Calculated properties

- indium(I) sulfide [Cmcm, orthorhombic], (001)-plane biaxial strain: -4.5%: DFT (r2SCAN) longest distance from S to its first shell of neighbours 3.013 Å, strain normal to the (001) plane 1.137 %
- V2MoO6 [P4_2/mnm, tetragonal], (001) facet, 8.2-Å-thick slab: PBEsol+DMFT largest lasting moment of a d shell in the paramagnet 0.505 μB, largest instantaneous moment of a d shell 1.667 μB, mass enhancement of the quasiparticles 1.525
- RbKOsO2F4 [Cm, monoclinic], external pressure of 8 GPa: hybrid DFT (HSE06) calculated band gap 3.2 eV
- Y6Ge2AsS3 [C2/m, monoclinic]: DFT (r2SCAN) states at the Fermi level per eV per atom of its element (Y 4d) 0.26, states at the Fermi level per eV per atom of its element (Ge 4s) 0.001, states at the Fermi level per eV per atom of its element (Ge 4p) 0.11, states at the Fermi level per eV per atom of its element (As 4s) 0.001, states at the Fermi level per eV per atom of its element (As 4p) 0.053, states at the Fermi level per eV per atom of its element (S 3p) 0.038
- MgZnO2 [R-3m], (11-20) surface, ending in MgZnO2 over MgZnO2, from the bulk band edges: hybrid DFT (HSE06) surface ionization energy 6.2 eV
- Rb2PtSeS [Imm2, orthorhombic]: hybrid DFT (HSE06) calculated least direct gap 2.89 eV, calculated band gap with spin-orbit coupling 2.18 eV, calculated least direct gap with spin-orbit coupling 2.79 eV
- half-Heusler TaCoSn [F-43m], electrons: HSE06 + SOC Seebeck coefficient at 900 K (doping 1e+18 per cm³) -713 μV/K, Seebeck coefficient at 900 K (doping 1e+19 per cm³) -519 μV/K, Seebeck coefficient at 900 K (doping 1e+20 per cm³) -324 μV/K, Seebeck coefficient at 900 K (doping 1e+21 per cm³) -148 μV/K
- NaYSn2Br8 [P2/m, monoclinic]: r2SCAN+rVV10 shifted to the HSE06 gap refractive index at 589 nm (along b) 2.18, refractive index at 589 nm (at 32° from a) 2.18, refractive index at 589 nm (at 33° from c) 2.22
- A-type cerium(III) oxide: r2SCAN+U formation energy -3.8 eV per atom [expt.: formation enthalpy = -434.9 kcal/mol (298 K)]
- CaThRh4 [F-43m, cubic]: DFT (r2SCAN) colour CIELAB (L*) 81, colour CIELAB (a*) 7, colour CIELAB (b*) 5, colour CIELAB (C*) 9
- KTbGeS4 [P2_1, monoclinic]: r2SCAN+rVV10 rms displacement along one axis at 298 K (K) 0.163 Å, rms displacement along one axis at 298 K (Tb) 0.102 Å, rms displacement along one axis at 298 K (Ge) 0.101 Å, rms displacement along one axis at 298 K (S) 0.115 Å
- non-crystalline Ta0.44Si0.24Al0.19Sc0.13Ox: a learned potential density 4.963 g/cm³, number density 70.186 atoms/nm³, mean coordination of the cations 4.948